Formula & Symmetry & Theory & Elastic stiffness constant C11 [GPa] & Elastic stiffness constant C12 [GPa] & Elastic stiffness constant C13 [GPa] & Elastic stiffness constant C33 [GPa] & Elastic stiffness constant C44 [GPa] & Elastic stiffness constant C66 [GPa] \\
\hline
tetragonal Ca₄YPd₅ & No. 123 & DFT (r2SCAN) & 102 & 50.8 & 43.9 & 98.1 & 26.7 & 28.8 \\